Crystal & Space group & Method & Unit cell volume (Z = 1) [Å³] \\
\hline
AlGa$_2$Li$_3$O$_6$ & P$\bar{3}$1m, no. 162 & r²SCAN & 105.0 \\